Calculated properties

## Hf<sub>32</sub>C<sub>31</sub> [Pm-3m, No. 221]
r²SCAN results
formation enthalpy: -1.08 eV per atom

## ZrMn6Al6 [Imm2]
r²SCAN results
formation enthalpy: -0.30 eV per atom

## Zr<sub>3</sub>Se<sub>4</sub> [Cmmm, No. 65]
r2SCAN+rVV10 results
formation enthalpy: -1.51 eV per atom

## NiRh<sub>5</sub>S<sub>8</sub> [F-43m, No. 216]
r²SCAN results
formation enthalpy: -0.57 eV per atom

## Y<sub>6</sub>SnAs<sub>2</sub>S<sub>3</sub> [C2/m, No. 12]
r²SCAN results
formation enthalpy: -1.87 eV per atom

## ordered Hf<sub>0.5</sub>Ti<sub>0.5</sub>Si<sub>2</sub> [F222, No. 22]
PBEsol results
formation enthalpy: -0.62 eV per atom

## ordered AgIn<sub>0.5</sub>Al<sub>0.5</sub>Se<sub>2</sub> [I-4, No. 82]
PBEsol results
formation enthalpy: -0.47 eV per atom

## HfTiTa4 [F-43m]
BEEF-vdW results
formation enthalpy: 0.21 eV per atom

## Cu<sub>2</sub>ZnO<sub>2</sub> [P4<sub>1</sub>2<sub>1</sub>2, No. 92]
HSEsol results
formation enthalpy: -0.89 eV per atom

## HgInF [P4/nmm, No. 129]
r²SCAN results
formation enthalpy: -1.23 eV per atom

## HfTaVO<sub>6</sub> [P4<sub>2</sub>nm, No. 102]
r2SCAN+U results
formation enthalpy: -3.25 eV per atom

## Hf2LiGa [Fm-3m]
LDA results
formation enthalpy: -0.15 eV per atom

## ScPt5In2 [I4/mmm]
TM results
remark: doubtful: it includes the strain energy of another functional's geometry
formation enthalpy: -0.71 eV per atom

## Ga<sub>3</sub>OCl<sub>5</sub> [P2<sub>1</sub>/c, No. 14]
r2SCAN+rVV10 results
formation enthalpy: -1.39 eV per atom

## YScCuNi [F-43m]
HSE06 results
remark: doubtful: it includes the strain energy of another functional's geometry
formation enthalpy: -0.32 eV per atom

## YHfN<sub>2</sub> [P6<sub>3</sub>/mmc, No. 194]
r²SCAN results
formation enthalpy: -1.87 eV per atom

## CaMgSn<sub>2</sub>O<sub>6</sub> [Imm2, No. 44]
r2SCAN+D3(BJ) results
formation enthalpy: -2.38 eV per atom

## D022 NbAl3 [I4/mmm]
HSE06 results
formation enthalpy: -0.53 eV per atom

## Sc2S3 [R-3c]
r2SCAN+rVV10 results
formation enthalpy: -2.18 eV per atom
experiment: Sc2S3 (Fddd): formation enthalpy -2.4284 eV/atom (298 K)

## Sr4CdCuP2As2 [Cm]
PBEsol results
formation enthalpy: -0.88 eV per atom

## V4Si4O13 [P-1]
r2SCAN+U results
formation enthalpy: -2.73 eV per atom

## C24H37AuCl4O10 [P-1]
r2SCAN+rVV10 results
formation enthalpy: -0.36 eV per atom

## FeGeF7 [P21/c]
r2SCAN+U+rVV10 results
formation enthalpy: -2.58 eV per atom

## Rh2In2Sn [P-3m1]
optB86b-vdW results
formation enthalpy: -0.39 eV per atom